Calculations on monoclinic Sn5Fe3Y2 in C2/m with r2SCAN yield an energy above the ground-state hull of 213 meV/atom, a cohesive energy of the solid of 4.02 eV per atom, an electronic DOS g(EF) of 0.42 per eV per atom, a bare electronic specific heat coefficient γ of 10.0 mJ/(mol K²), a crystallographic density Dx of 7.38 g cm⁻³ and a formation enthalpy with spin-orbit coupling of -0.171 eV per atom.
Calculations on tetragonal CuFe2Sc5 in I4/mcm with r2SCAN yield an energy above the ground-state hull of 109 meV/atom, a cohesive energy of the solid of 4.20 eV per atom, an electronic DOS g(EF) of 0.72 per eV per atom, a bare electronic specific heat coefficient γ of 13.60 mJ/(mol K²) and a crystallographic density Dx of 4.27 g cm⁻³.
Calculations on monoclinic V3Ag2TeS6 in Pm with r2SCAN yield an energy above the ground-state hull of 0.0 meV/atom, a cohesive energy of the solid of 4.15 eV per atom, an electronic DOS g(EF) of 0.17 per eV per atom, a bare electronic specific heat coefficient γ of 4.8 mJ/(mol K²), a crystallographic density Dx of 5.27 g cm⁻³ and a formation enthalpy with spin-orbit coupling of -0.836 eV per atom.
With r2SCAN, we obtain for orthorhombic Co3MnLa2 in Cmcm an energy above the ground-state hull of 194 meV/atom, a cohesive energy of the solid of 4.13 eV per atom, an electronic DOS g(EF) of 0.90 per eV per atom, a bare electronic specific heat coefficient γ of 12.72 mJ/(mol K²) and a crystallographic density Dx of 7.91 g cm⁻³.
Calculations on tetragonal Pd4La2As3Te in P-4m2 with r2SCAN yield an energy above the ground-state hull of 124 meV/atom, a cohesive energy of the solid of 4.45 eV per atom, an electronic DOS g(EF) of 0.48 per eV per atom, a bare electronic specific heat coefficient γ of 11.4 mJ/(mol K²), a crystallographic density Dx of 8.44 g cm⁻³ and a formation enthalpy with spin-orbit coupling of -0.935 eV per atom.
With r2SCAN, we obtain for ZrNiB4 in Pbam an energy above the ground-state hull of 8 meV/atom, a cohesive energy of the solid of 6.46 eV per atom, an electronic DOS g(EF) of 0.29 per eV per atom, a bare electronic specific heat coefficient γ of 4.08 mJ/(mol K²) and a crystallographic density Dx of 6.03 g cm⁻³.
Calculations on tetragonal Co2Si3 in P-4c2 with r2SCAN yield an energy above the ground-state hull of 264 meV/atom, a cohesive energy of the solid of 4.86 eV per atom, an electronic DOS g(EF) of 0.50 per eV per atom, a bare electronic specific heat coefficient γ of 5.90 mJ/(mol K²) and a crystallographic density Dx of 5.63 g cm⁻³.
With r2SCAN, we obtain for tetragonal SnPdNiLaAs in P4/nmm an energy above the ground-state hull of 72 meV/atom, a cohesive energy of the solid of 4.64 eV per atom, an electronic DOS g(EF) of 0.49 per eV per atom, a bare electronic specific heat coefficient γ of 5.75 mJ/(mol K²), a crystallographic density Dx of 8.31 g cm⁻³ and a formation enthalpy with spin-orbit coupling of -0.875 eV per atom.